Calculated properties

Calculations on Mn6TeO12 in R-3 with HSE06 yield a net spin moment of 0.00 Bohr magnetons per atom.
With vdW-DF-cx, we obtain for HfWSi in Pnma a net spin moment of 0.00 Bohr magnetons per atom.